formula & symmetry & theory & remark & result \\
\hline
triclinic TiHfTaNbO$_{8}$ & P-1, no. 2 & PBEsol+U & doubtful & conventional cell volume 141.3 Å³; number of formula units Z 1 \\
tetragonal CaPtSiN & P4/nmm, no. 129 & DFT (LDA) & - & volume of the conventional unit cell 123.4 Å³; number of formula units Z 2 \\
Cu2ZnSnSTe3 & P1 & CHGNet 0.3.0 (machine-learned potential) & - & conventional cell volume 216.8 Å³; number of formula units Z 1 \\
rock salt AlN & - & SCAN & - & unit cell volume 65.83 Å³; number of formula units Z 4; volume per atom 8.229 Å³ \\
orthorhombic U$_{2}$O$_{2}$Cl$_{4}$F & Cmmm, no. 65 & r2SCAN+U & - & cell volume (Z = 2) 435.4 Å³; volume per atom 24.19 Å³ \\
triclinic Sc$_{4}$In$_{2}$TeO$_{12}$ & P1, no. 1 & DFT-r2SCAN & - & unit-cell volume 222.3 Å³; number of atoms in the cell 19 \\
CsKClI & R3m & PET-MAD-S 1.6 (machine-learned potential) & - & cell volume V (hexagonal axes, 12 atoms) 515.7 Å³ \\
defect chalcopyrite ZnGa2Se4 & I-4 & DFT-r2SCAN & - & unit cell volume 338.9 Å³; number of formula units Z 2 \\
orthorhombic Li$_{4}$MgP$_{2}$ & Pmm2, no. 25 & DFT-r2SCAN & - & cell volume 107.7 Å³; number of atoms in the cell 7; volume per atom 15.38 Å³ \\
PbCdS2O6 & Pm & DFT-PBEsol & - & unit-cell volume 134.6 Å³; number of formula units Z 1 \\
trigonal Se & P3221 & PET-MAD-S 1.6+D3(BJ) (machine-learned potential) & doubtful: it relaxed to a cell whose proportions differ from the given one's by over 8% & cell volume (3 atoms) 82.72 Å³; volume per atom 27.57 Å³ \\
3R-LiTiS$_{2}$ & - & optB88-vdW & - & cell volume (hexagonal axes) 193.0 Å³; number of formula units Z 3 \\
orthorhombic LaPtGeSi & Cmcm, no. 63 & optB86b-vdW & - & unit cell volume (Z = 4) 326.2 Å³; volume per atom 20.39 Å³ \\
InBi & P4/nmm & HSEsol & - & volume of the conventional unit cell 117.5 Å³; number of formula units Z 2 \\
tetragonal Fe$_{13}$Mn$_{3}$ & P4/mmm, no. 123 & PET-OMat-S (machine-learned potential) & - & cell volume 180.0 Å³; number of formula units Z 1 \\
CoGeCrO4 & Pnma & PBE+U & - & cell volume V (Z = 4) 335.4 Å³; volume per atom 11.98 Å³ \\
monoclinic TiTe$_{3}$ & P2$_{1}$/m, no. 11 & HSE06+D3(BJ) & - & unit cell volume (8 atoms) 197.2 Å³ \\
monoclinic Zr$_{3}$Si$_{3}$N$_{8}$ & Pm, no. 6 & MACE-MPA-0 (machine-learned potential) & - & unit cell volume 194.2 Å³; number of atoms in the cell 14; volume per atom 13.87 Å³ \\
M-carbon (C) & C2/m, no. 12 & LCBOP (force field) & - & conventional cell volume 95.55 Å³; number of atoms in the cell 16 \\
trigonal LaYLu$_{2}$O$_{6}$ & P-3m1, no. 164 & MACE-MPA-0 (machine-learned potential) & - & unit cell volume (Z = 1) 154.8 Å³; volume per atom 15.48 Å³ \\
rhombohedral Ga$_{6}$PAs$_{4}$Sb & R3, no. 146 & PET-OMAD-S (machine-learned potential) & - & unit cell volume (hexagonal axes) 831.1 Å³; number of atoms in the cell 36; volume per atom 23.09 Å³ \\
triclinic PtTeCl$_{2}$ & P-1, no. 2 & SCAN+rVV10 & - & volume of the conventional unit cell (Z = 2) 191.6 Å³ \\
Cd3Hg5S8 & P3m1 & Stillinger-Weber (force field) & - & cell volume V 400.4 Å³; number of formula units Z 1 \\
orthorhombic ZrSi$_{2}$ & Fddd, no. 70 & DFT-PBE & - & cell volume V 399.7 Å³; number of formula units Z 8; volume per atom 16.65 Å³ \\